Calculated properties

Compound	Symmetry	Functional	Result
tetragonal In2ZnCu5	P4/mmm	r2SCAN	energy above hull 79 meV/atom; cohesive energy 3.21 eV/atom; states at Fermi level 0.22 per eV per atom; unenhanced Sommerfeld coefficient 4.16 mJ/(mol K²); density 8.99 g/cm³
tetragonal AgY2Si2	P4/mbm	r2SCAN	energy above hull 38 meV/atom; cohesive energy 4.80 eV/atom; states at Fermi level 0.50 per eV per atom; unenhanced Sommerfeld coefficient 5.90 mJ/(mol K²); density 5.44 g/cm³
orthorhombic Sc4GeSiC	Cmcm	r2SCAN	energy above hull 26 meV/atom; cohesive energy 5.44 eV/atom; states at Fermi level 0.08 per eV per atom; unenhanced Sommerfeld coefficient 1.33 mJ/(mol K²); density 3.68 g/cm³
rhombohedral Ga2Ni3Te2	R-3m	r2SCAN	energy above hull 300 meV/atom; cohesive energy 3.50 eV/atom; states at Fermi level 0.47 per eV per atom; unenhanced Sommerfeld coefficient 7.84 mJ/(mol K²); density 6.68 g/cm³; formation energy with spin-orbit coupling -0.046 eV/atom